| crystal | symmetry | method | plasma frequency [eV] | v$_{F}$,rms [×10⁵ m/s] | ρλ [×10⁻¹⁶ Ω m²] | lowest free-carrier plasma energy [eV] | maximum plasma energy ħω_p [eV] | ρ × λ (best axis) [×10⁻¹⁶ Ω m²] |
|---|---|---|---|---|---|---|---|---|
| orthorhombic vanadium silicide (V$_{2}$Si) | Pnma | r2SCAN | 3.24 | 3.24 | 15.8 | 2.80 | 3.65 | 12.8 |
| tetragonal Ni-Pt-Cu compound Ni$_{5}$Pt$_{4}$Cu$_{4}$ | I4/m | r2SCAN | 4.09 | 2.93 | 12.7 | 3.96 | 4.15 | 12.5 |
| La6NiTe2 | P-62m | r2SCAN+rVV10 | 1.97 | 2.13 | 29.7 | 1.61 | 2.54 | 20.5 |
| monoclinic Ba-Pd-In compound Ba$_{8}$PdIn$_{2}$ | C2/m | r2SCAN | 0.49 | 1.20 | 274 | 0.38 | 0.53 | 226 |
| orthorhombic barium gallium tin germanide (Ba$_{3}$Ga$_{2}$SnGe) | Imm2 | r2SCAN | 2.11 | 4.21 | 47.9 | 0.77 | 2.85 | 27.1 |
| Ca3Ni6PtC2 | R-3m | r2SCAN | 2.06 | 2.76 | 35.6 | 2.04 | 2.12 | 35.1 |
| monoclinic barium tin germanide (BaSn$_{3}$Ge) | Cm | r2SCAN | 4.22 | 7.57 | 22.7 | 2.79 | 4.98 | 16.8 |
| hexagonal Ba-Zn-Sn compound BaZnSn | P6$_{3}$/mmc | r2SCAN | 1.54 | 3.65 | 88.5 | 0.81 | 1.80 | 69.2 |
| Sr2RhO4 | I4/mmm | r2SCAN | 2.76 | 3.71 | 24.8 | 0.17 | 3.38 | 16.6 |
| trigonal Cu-In-Sn compound Cu$_{8}$In$_{3}$Sn | P3m1 | r2SCAN | 6.10 | 10.3 | 14.3 | 5.54 | 7.09 | 11.3 |
| monoclinic PdNi$_{3}$TiZr$_{2}$As$_{4}$ | Pm | r2SCAN | 0.94 | 2.06 | 128 | 0.75 | 1.05 | 104 |
| trigonal lithium cerium uranium nitride (Li$_{6}$Ce$_{2}$UN$_{6}$) | P-31m | r2SCAN | 0.37 | 0.36 | 132 | 0.05 | 0.46 | 89.0 |